Simulation summary

Ba3 Mg3 Zn8 [Immm, #71] was studied in DFT (r2SCAN), where its reflectance (450 nm) equals 57 %, its reflectance (550 nm) equals 68 %, its reflectance (633 nm) equals 69 % and its reflectance (650 nm) equals 69 %.
Ba2 Ge1 Se2 Te2(0 0 1) surface [P2₁/m, #11] (terminated by Ba over Te, from the bulk band edges) was studied in r2SCAN+rVV10, where its surface electron affinity equals 2.68 eV.
Within r2SCAN with the coupling to phonons, Ba1 Hg1 [Pm3̄m, #221] is found to have a Sommerfeld coefficient γ in r2SCAN of 4.76 mJ/(mol K²).
Within DFT (r2SCAN), Ca1 Cu1 O12 P3 Ti1 [R3c, #161] is found to have a hole mass (in the ab plane) of 1.7 m_e and a hole mass (along c) of 7.5 m_e.
V11Mo [Immm] was studied in DFT (r2SCAN), where its density equals 6.70 g/cm³.
Np3 P4 Zr1 [Cmmm, #65] was studied in DFT (r2SCAN), where its mean Bader basin volume (Np) equals 20.8 Å³, its mean Bader basin volume (Zr) equals 14.6 Å³ and its mean Bader basin volume (P) equals 25.3 Å³.
Within DFT (r2SCAN), Mo1 Ni14 Ti1 [P4/mmm, #123] is found to have a mean Bader basin volume (Ti) of 8.7 Å³, a mean Bader basin volume (Mo) of 12.7 Å³ and a mean Bader basin volume (Ni) of 11.1 Å³.
A Va_Te center in Ac1 Ag1 Ca1 Te3 [P2₁/m, #11] (2e position (0.75, 0.25, 0.99), grown under conditions most conducive to this defect) was studied in r2SCAN+rVV10 with HSE06 band edges (remark: further charges may be stable), where its formation energy with Fermi level at valence band top (charge +2) equals 1.19 eV, its formation energy with Fermi level at valence band top (charge +1) equals 1.68 eV and its formation energy with Fermi level at valence band top (charge 0) equals 2.30 eV.